Calculated properties

Q: What does DFT (LDA) give for GaAl3As4 (space group R3m)?
A: The volume of the conventional unit cell (hexagonal axes) is 543.4 Å³ and the number of atoms in the cell is 24.